Cd2AsBr (No. 156) was studied in PBEsol+D3(BJ), where its volume of the unit cell (4 atoms) equals 117.0 Å³.
Within DFT-PBE, CrMoCl$_6$ (R3) is found to have a cell volume (hexagonal axes) of 672.7 Å³ and a number of atoms in the cell of 24.
Li$_3$TiTaSi$_2$O$_{10}$ (Cmme) was studied in DFT-PBEsol, where its volume of the unit cell (Z = 4) equals 728.3 Å³ and its volume per atom equals 10.71 Å³.
Within DFT-r2SCAN, TlY7Sc8O16(O2)8 (Cm) is found to have a cell volume V of 1127 Å³ and a number of formula units Z of 2.
Within DFT-r2SCAN, AgNb$_3$Se$_6$ (P6$_3$/mcm) is found to have a unit-cell volume of 451.8 Å³ and a number of formula units Z of 2.
Within SevenNet-0 (machine-learned potential), face-centered cubic Au is found to have a unit cell volume (4 atoms) of 72.58 Å³ and a volume per atom of 18.14 Å³.
Rb$_5$AuSe$_2$ (I4/mcm) was studied in r²SCAN+rVV10, where its cell volume V (32 atoms) equals 1126 Å³ and its volume per atom equals 35.19 Å³.
Ti$_3$Zn$_2$Ga (P4/mmm) was studied in DFT-r2SCAN, where its unit-cell volume (Z = 1) equals 92.46 Å³.
GaAlN$_2$ (Cmmm) was studied in DFT-r2SCAN, where its cell volume equals 181.8 Å³, its number of formula units Z equals 4 and its volume per atom equals 11.36 Å³.
Within r²SCAN+rVV10, Zr4NiCo (I422) is found to have a unit-cell volume of 216.5 Å³ and a number of atoms in the cell of 12.
Y3NiO6 (P2/m) was studied in r²SCAN+U, where its unit cell volume equals 134.9 Å³, its number of atoms in the cell equals 10 and its volume per atom equals 13.49 Å³.
Na$_2$Co(SeO$_4$)$_2$ (P$\bar{1}$) was studied in r²SCAN+U, where its unit cell volume equals 178.4 Å³ and its number of formula units Z equals 1.